Computed values

PET-OMAD-S (machine-learned potential) gives Ba2GaTaO6 (space group P4/mmm) a lowest optical phonon frequency at Γ (imaginary shown as negative) of 89.85 cm^-1, an αV/3 (300 K) of 10.35 ppm/K, a Gruneisen gamma at room temperature of 1.775, a CP(T = 300 K) of 211.1 J/(mol K) and a S(298.15 K) of 240.5 J/(mol K).

r²SCAN predicts that cubic AlNiP (space group F-43m, no. 216) has a lowest optical phonon frequency at Γ (imaginary shown as negative) of 261.6 cm^-1, an αV/3 (300 K) of 10.97 ppm/K, a Gruneisen gamma at room temperature of 1.815, a CP(T = 300 K) of 66.45 J/(mol K) and a S(298.15 K) of 68.64 J/(mol K).